Calculated properties

## Ba2Zn2Sn (Cmmm)
r²SCAN results
unscreened plasma energy of free electrons: 3.69 eV
least unscreened plasma energy over polarisations: 2.54 eV
lowest plasmon: 9.98 eV
plasmonic quality −ε1/ε2 at 633 nm: 0.14
sunlight absorbed by an opaque piece: 43 %
daylight through a 10 nm film: 36 %

## SnAsTe3 (R3m)
r2SCAN+rVV10 results
unscreened plasma energy of free electrons: 3.35 eV
least unscreened plasma energy over polarisations: 3.17 eV
lowest plasmon: 16.71 eV
interband onset: 0.52 eV
sunlight absorbed by an opaque piece: 39 %
daylight through a 10 nm film: 11 %

## antiperovskite Pr3InN (Pm-3m)
r2SCAN+rVV10 results
unscreened plasma energy of free electrons: 3.21 eV
lowest plasmon: 0.64 eV
interband onset: 0.72 eV
width of clear window above plasmon: 0.09 eV
sunlight absorbed by an opaque piece: 49 %
daylight through a 10 nm film: 21 %

## Mg3Ga2Al3 (P63/mmc)
r²SCAN results
unscreened plasma energy of free electrons: 4.65 eV
least unscreened plasma energy over polarisations: 4.30 eV
lowest plasmon: 13.60 eV
plasmonic quality −ε1/ε2 at 633 nm: 0.78
sunlight absorbed by an opaque piece: 22 %
daylight through a 10 nm film: 10 %